Computed values

FeCoNi₂ [#6] by EAM (force field) (remark: doubtful: it relaxed to a cell whose proportions differ from the given one's by over 8%) → volume of the unit cell (Z = 3) 133.5 Å³
defect chalcopyrite HgIn₂Te₄ [#82] by r2SCAN+rVV10 → conventional cell volume (Z = 2) 492.0 Å³, volume per atom 35.14 Å³